Calculated properties

Q: What does HSE06 + spin-orbit coupling give for p-type transport in IrBi₂ (P2₁/c)?
A: The (S²σ/τ)_max at T = 300 K subject to abs(S) ≥ 100 μV/K is 15 ×10¹⁰ W/(m K² s).

Q: What does r2SCAN+rVV10 give for Sr₃In₄Bi₄ (Immm)?
A: The centroid of the occupied Bi 6p PDOS (E_F = 0) is -2.42 eV.

Task: estimate the r²SCAN result for Ba₃Pu₄O₁₂ (Im-3).
Answer: hull distance 56 meV atom⁻¹, E_coh per atom 6.03 eV/atom, mass density 8.07 g/cc and E_form (SOC) -3.290 eV/atom

Task: estimate the r2SCAN + spin-orbit coupling result for V3Ni4Pt4 (Immm).
Answer: spin-only magnetisation 0.13 T